First-principles data

vanadium dioxide fluoride (VO<sub>2</sub>F) (space group P4/n, tetragonal), (111) face by r2SCAN+rVV10 -> surface energy γ 0.22 J/m²
Au<sub>6</sub>Ca<sub>2</sub>Ge<sub>3</sub> (space group P-62m, hexagonal) by DFT-r2SCAN -> Fermi-level DOS including spin-orbit effects 0.40 per eV per atom
SnInSc<sub>4</sub>C<sub>2</sub> (space group P-6m2, hexagonal) by DFT-r2SCAN -> occupied Sn 5s band centre relative to E<sub>F</sub> -7.03 eV, 5p orbital population per Sn atom (occupied states) 2.9, occupied Sn 5p band centre relative to E<sub>F</sub> -2.37 eV, 2p orbital population per C atom (occupied states) 3.5, occupied C 2p band centre relative to E<sub>F</sub> -2.13 eV
Cs3LiTi7O16 (space group P1) by r2SCAN + spin-orbit coupling -> spin-orbit-induced spin splitting in the valence band 0.00 meV, conduction-electron spin splitting 18 meV